DFT results

Q: What does PBEsol give for neutral v_Rh (site 1 of 2) in Rh₄PtAl₅ (No. 123) (40-atom cell)?
A: The density of states within about 0.4 eV of the Fermi level is 0.327 states/eV per atom.

Q: What does PBEsol give for HfTiZr₂Ta₄Ge₄ (No. 99) (2 + 2 superlattice)?
A: The volume is 17.8 Å³ per atom.